Formula & Space group & Method & Energy above hull (E_hull) [meV per atom] & Cohesive energy Ec [eV atom⁻¹] & Fermi-level density of states [per eV per atom] & γ_bare [mJ/(mol K²)] & ρ [g/cm^3] & Energy of formation including the spin-orbit interaction [eV atom⁻¹] \\
\hline
Ba4RhAu & P2_1/c & DFT (r2SCAN) & 0.0 & 3.25 & 0.39 & 5.58 & 5.25 & -0.410 \\